Formula	Space group	Theory	Density [g/cm³]	Energy above competing phases [meV/atom]	Cohesive energy [eV/atom]	States at Fermi level [per eV per atom]
PtGeTe	Pmn2$_1$	r2SCAN+rVV10	10.25	49	4.69	0.11